Simulation summary

WNb2Si2 (space group P4/mbm) | LDA | unit cell volume 148.4 Å³ | number of formula units Z 2
Cs2AuPBr6 (space group P4/mmm) | r2SCAN | unit cell volume (10 atoms) 319.1 Å³ | volume per atom 31.91 Å³
strontium lanthanum oxide SrLaO4 (space group C2/m) | HSE06 | unit cell volume 403.3 Å³ | number of formula units Z 4
strontium titanium vanadium oxide Sr2TiVO6 (space group P4/mmm) | r2SCAN | unit cell volume (Z = 1) 116.3 Å³ | volume per atom 11.63 Å³